DFT results

Q: What does EAM (force field) give for Pd4Pt5 (space group I4/mmm)?
A: The unit cell volume (18 atoms) is 266.2 Å³ and the volume per atom is 14.79 Å³.

Q: What does vdW-DF2 give for paraelectric LiTaO3?
A: The unit cell volume (hexagonal axes, 30 atoms) is 338.4 Å³.

Task: estimate the revPBE+D3 result for KEuSiS4 (space group P2_1).
Answer: unit cell volume (Z = 2) 336.7 Å³

Q: What does PET-MAD-S 1.6 (machine-learned potential) give for tetragonal Ru2Si3 (space group P-4c2)?
A: The unit cell volume (Z = 4) is 275.8 Å³ and the volume per atom is 13.79 Å³.

Q: What does PBE give for fcc Li?
A: The unit cell volume is 80.94 Å³ and the number of atoms in the cell is 4.

Task: estimate the PET-OMat-S (machine-learned potential) result for TaMo3CN3 (space group P3m1).
Answer: unit cell volume 83.25 Å³ and number of formula units Z 1

Task: estimate the PET-OMat-S (machine-learned potential) result for RhCo (space group R-3m).
Answer: unit cell volume (hexagonal axes) 76.39 Å³ and number of formula units Z 3

Q: What does TM give for K3ClBr2 (space group P-3m1)?
A: The unit cell volume (Z = 1) is 199.6 Å³.

Task: estimate the EAM (force field) result for MoFeAl (space group I4mm).
Answer: unit cell volume 86.43 Å³, number of formula units Z 2 and volume per atom 14.41 Å³

Q: What does r2SCAN give for Ca2Au4Zn3In (space group P-4m2)?
A: The unit cell volume is 207.9 Å³, the number of formula units Z is 1 and the volume per atom is 20.79 Å³.

Q: What does PBE give for MgZnCdO3 (space group Cm)?
A: The unit cell volume is 329.0 Å³ and the number of atoms in the cell is 24.

Task: estimate the HSE06 result for Zr6FeIn2 (space group P-62m).
Answer: unit cell volume (9 atoms) 193.1 Å³

Q: What does r2SCAN give for BaGeF (space group R-3m)?
A: The unit cell volume (hexagonal axes, Z = 6) is 431.6 Å³.

Task: estimate the r2SCAN+U result for monoclinic YNiO3 perovskite.
Answer: unit cell volume (Z = 4) 212.0 Å³

Task: estimate the PBEsol result for Ag2HgSiSe4 (space group I-42m).
Answer: unit cell volume (16 atoms) 401.8 Å³

Task: estimate the HSE12s result for AgAl7 (space group Pmmm).
Answer: unit cell volume 132.2 Å³ and number of formula units Z 1

Q: What does HSE06 give for fluorite-type PtSn2?
A: The unit cell volume (12 atoms) is 270.3 Å³.

Task: estimate the r2SCAN result for Cs2ZrTe3O12 (space group P4_332).
Answer: unit cell volume (Z = 4) 1114 Å³

Task: estimate the r2SCAN+rVV10 result for Ag2CdSiTe2Se2 (space group C2).
Answer: unit cell volume 446.9 Å³ and number of formula units Z 2

Task: estimate the PET-OMat-S (machine-learned potential) result for Ni2Cu3Al3 (space group P4mm).
Answer: unit cell volume (Z = 1) 100.7 Å³

Task: estimate the PET-MAD-S 1.6 (machine-learned potential) result for SrYAgSe3 (space group Cmcm).
Answer: unit cell volume 620.6 Å³ and number of formula units Z 4

Task: estimate the rVV10 result for GeBi2Se2Te2 (space group R3m).
Answer: unit cell volume (hexagonal axes) 656.3 Å³ and number of formula units Z 3

Task: estimate the r2SCAN result for Ta4Ga2C (space group Fd-3m).
Answer: unit cell volume 1671 Å³ and number of formula units Z 16

Q: What does rev-vdW-DF2 give for Pt2SSe2Te (space group P3m1)?
A: The unit cell volume is 130.8 Å³ and the number of formula units Z is 1.